Computed values

crystal  space group  system  functional  remark  result
CeNi5Sn  P63/mmc, #194  -  r2SCAN meta-GGA  -  N(E_F) with SOC 0.74 per eV per atom
BaSrZr2O6  P4/mmm, #123  -  r2SCAN meta-GGA  has imaginary modes; without LO-TO splitting  maximum zone-center phonon frequency (no LO-TO splitting) 760 cm-1
Li2CdSnS4  Pmn21  -  r2SCAN meta-GGA  -  zz component of the Sn electric-field-gradient tensor in its principal axis system -0.47 ×10²¹ V/m²; EFG asymmetry (Sn) 0.61
CaVB4  P6/mmm, #191  -  r2SCAN meta-GGA  -  plasma frequency 3.78 eV; Fermi-surface rms average of v_F 3.69 ×10⁵ m/s; product of resistivity and mean free path 13.8 ×10⁻¹⁶ Ω m²; minimum unscreened plasma frequency 2.53 eV; maximum plasma frequency 4.27 eV; resistivity–mean free path product along the best axis 11.3 ×10⁻¹⁶ Ω m²
AgTe(100) surface  Pbca, #61  -  r2SCAN+rVV10  -  surface energy 0.42 J/m^2
ScZrGa4  Imm2  -  r2SCAN meta-GGA  -  formation energy per atom -0.63 eV atom⁻¹
La4PdIn  F-43m, #216  -  r2SCAN meta-GGA  -  density of states at the Fermi energy 0.96 per eV per atom
MgGa4O7  C2/c, #15  Zn dopant on a Ga site, 8f site at (0.12, 0.44, 0.71), most favorable growth conditions for the defect  r2SCAN with HSE06 band edges  -  formation energy (charge +1, Fermi level at VBM) 1.85 eV; formation energy (charge 0, Fermi level at VBM) 1.89 eV; formation energy (charge -1, Fermi level at VBM) 3.55 eV
Cu2SiSe2S  Cmc21  -  r2SCAN meta-GGA  -  elastic constant C44 27.0 GPa; elastic constant C55 30.2 GPa; elastic constant C66 33.2 GPa
Lu2Ti2O7(100) with an Y4C5(110) overlayer  -  -  r2SCAN+rVV10 with HSE06 band edges  this method failed a lab check: a barrier's change between two metals on one substrate  E_c − E_F at the interface 0.505 eV; E_F − E_v at the interface 3.77 eV
Sc5MgSn3  P63/mcm, #193  -  r2SCAN meta-GGA  -  N(E_F) with SOC 0.60 per eV per atom
LiMg4Ru2H13  P63/mmc, #194  -  HSE06 hybrid DFT  -  computed energy band gap 4.53 eV
Au2AgCu  Cmmm  -  PET-OMAD-S (machine-learned potential)  -  Hill-averaged shear modulus G_H 38.80 GPa; Young's modulus E in the Hill approximation 106.8 GPa; Poisson's ratio (Voigt–Reuss–Hill average) 0.376; v_L (polycrystal) 3.600 km/s; S-wave velocity of the polycrystalline material 1.605 km/s; Debye temperature from elastic wave velocities 215.8 K
AgC5O3NH4S(101) surface  C2, #5  O-terminated, with H beneath  r2SCAN+rVV10  -  perpendicular relaxation of the outermost oxygen atoms away from the slab's central plane -0.19 Å
Ir3SiGe  P2/c, #13  periodic 2/2 multilayer  PET-OMat-S (machine-learned potential)  -  bulk modulus B 218 GPa
Rb2NaGaCl6  P-3m1, #164  -  HSE06 hybrid DFT  -  computed direct band gap 4.73 eV; computed fundamental gap including spin–orbit effects 4.73 eV